First-principles data

formula, symmetry, system, functional, spin polarization P close to the Fermi level [%], total spin magnetic moment of the cell [μ_B], largest atomic spin magnetic moment [μ_B]
MgSn2, R32, "Mn at the Mg position (MnMg), 1-in-8 replacement", rev-vdW-DF2, -4.17, 3.425, 3.460